Computed values

* monoclinic RbCaLuSe3 in No. 11: r2SCAN+rVV10 magnetic moment 0.0 μB/atom
* hexagonal Mo2Os7C in No. 187: r²SCAN magnetic moment 0.0 μB/atom
* rhombohedral ThNF in No. 166: r2SCAN+rVV10 calculated density 9.44 g cm⁻³, formation energy ΔEcp relative to the most competing phases -117 meV atom⁻¹, cohesive energy Ec 7.19 eV per atom
* Tl3TaS4 in I-43m: GGA-PBE calculated density 6.35 g cm⁻³, cohesive energy Ec 4.00 eV per atom
* otavite (CdCO3) in No. 167: HSE06, of the electrons alone, at long wavelengths birefringence 0.198, refractive index 1.723; vs experiment: refractive index = 1.607 (calcite type, at 589 nm, along c)
* CeOBr in P63/mmc: r2SCAN+rVV10 calculated density 6.09 g cm⁻³, formation energy ΔEcp relative to the most competing phases 151 meV atom⁻¹, cohesive energy Ec 5.92 eV per atom
* orthorhombic Ta6Cu4Ga3 in No. 62: r²SCAN average volume per atom 15 Å^3/atom
* AgAu3Bi2 in R-3m: PBEsol with the coupling to phonons γ 4.95 mJ/(mol K²)
* orthorhombic InOBr in No. 59: vdW-DF-cx average volume per atom 22 Å^3/atom
* cubic NaBaIrH6 in No. 216: DD-r2SCANH with spin-orbit coupling computed band gap Eg 5.5 eV
* orthorhombic Ga2AlPAs2 in No. 44, [001] axis strained uniaxially by +2.4%: PET-OMat-S+D3(BJ) (machine-learned potential) elastic strain energy 2.949 meV atom⁻¹, uniaxial stress (tension positive) 1.875 GPa
* tetragonal FeMoO4 in No. 109: PBE+U calculated density 5.32 g cm⁻³; vs experiment: FeMoO4 (β (MnMoO4 type, monoclinic), C2/m): density = 4.368 g/cm³ (X-ray density)
* orthorhombic SrZnSnS4 in No. 40: r2SCAN+rVV10 enthalpy of formation -1.2 eV per atom
* Cd(IO3)2 in Pca21: r2SCAN, of the electrons alone, at long wavelengths refractive index 2.015, birefringence 0.076
* trigonal YAlN2 in No. 156: GGA-PBEsol elastic-constant Debye temperature TD 439.4 K
* MgPt2Zn in P4/mmm: r²SCAN shear modulus G 70 GPa, Young's modulus of elasticity 184 GPa
* L10 MnGa in P4/mmm, +0.5% biaxial strain in the (001) plane: GGA-PBE magnetic moment 1.2 μB/atom
* trigonal InGaB2N4 in No. 156: r²SCAN lowest zone-centre optic mode frequency (negative when imaginary) 84.51 cm⁻¹
* tetragonal NiCu2Al3 in No. 123: PET-OMAD-S (machine-learned potential) lowest zone-centre optic mode frequency (negative when imaginary) 120.5 cm⁻¹
* β′-MgAg, pressure: 2.5 GPa: LDA (remark: without LO-TO splitting) highest-frequency Γ mode without LO–TO splitting 228 cm⁻¹
* antifluorite Li2Te: r²SCAN me* 0.35 m0
* monoclinic NbVSe4 in No. 10, double counting: fixed, kelvin: 600: PBEsol+DMFT at 600 K with a fixed double counting, paramagnetic paramagnetic DMFT band gap 0.0 eV, effective mass enhancement from dynamical mean-field theory 2.0, Sommerfeld coefficient γ per formula unit from DMFT 26.1 mJ/(mol K²), largest PM-state long-lived site magnetic moment along one axis calculated with DMFT 1.2 μB, largest equal-time local moment along one axis in DMFT 2.11 μB
* tetragonal RuOsGe3 in No. 116: HSE06 computed min. direct gap 0.99 eV, computed fundamental gap including spin–orbit effects 0.99 eV
* hexagonal W4IrBC3 in No. 186: r²SCAN magnetic moment 0.0 μB/atom